DFT results

r2SCAN+U run on AlMoO4 in Cmmm finished: Pugh's ratio B/G = 1.89, v_l = 9.00 km s⁻¹, shear sound velocity = 5.01 km s⁻¹, average sound velocity = 5.58 km s⁻¹, Debye temperature θ_D = 770 K, lower limit of lattice thermal conductivity = 2.3 W/(m K)
r2SCAN+rVV10 run on cesium niobium iodide (Cs3Nb2I9) in P63/mmc finished: Pugh's ratio B/G = 1.84, v_l = 2.24 km s⁻¹, shear sound velocity = 1.26 km s⁻¹, average sound velocity = 1.40 km s⁻¹, Debye temperature θ_D = 121 K, lower limit of lattice thermal conductivity = 0.22 W/(m K)
r2SCAN+rVV10 run on spinel Sc2Te4Zn finished: Pugh's ratio B/G = 2.45, v_l = 3.93 km s⁻¹, shear sound velocity = 2.02 km s⁻¹, average sound velocity = 2.26 km s⁻¹, Debye temperature θ_D = 218 K, lower limit of lattice thermal conductivity = 0.46 W/(m K)
r2SCAN+U run on strontium titanium molybdenum oxide (Sr3TiMo2O9) in C2 finished: Pugh's ratio B/G = 1.90, v_l = 7.35 km s⁻¹, shear sound velocity = 4.09 km s⁻¹, average sound velocity = 4.55 km s⁻¹, Debye temperature θ_D = 582 K, lower limit of lattice thermal conductivity = 1.6 W/(m K)